compound; space group; system; functional; remark; result
Ga₂Se₂S; No. 9; holes; HSE06+SOC; -; maximum S²σ/τ at 300 K for abs(S) ≥ 100 μV/K 5.6 ×10¹⁰ W/(m K² s)
HfMgN₂; No. 141; S incorporated on the N sublattice (S_{N}); r²SCAN with HSE06 band edges; -; "trap level Et − Ev (+1/0) 1.78 eV; trap depth Ec − Et (+1/0) 0.00 eV"
In₃BiSr₂O₈; No. 160; -; r2SCAN; signs depend on the cell's orientation; "second-harmonic generation coefficient d33 10.5 pm/V; second-harmonic generation coefficient d31 1.66 pm/V; second-harmonic generation coefficient d22 1.05 pm/V"
IrRh₃Ca₂P₄; No. 115; -; r2SCAN; -; electronic DOS at the Fermi energy 0.33 per eV per atom
AlMgYS₄; No. 74; -; r2SCAN; -; "E_hull 63 meV atom⁻¹; cohesive energy 4.77 eV/atom; theoretical density 2.97 g/cc"
Al₇Sc; No. 225; -; r2SCAN; -; theoretical band gap 0.0 eV
RuCrAs₂; No. 31; -; r2SCAN; -; volume per atom 16 Å3/atom
Ga₂In₂P₃Sb; No. 160; -; PBEsol; -; formation energy per atom -0.2 eV/atom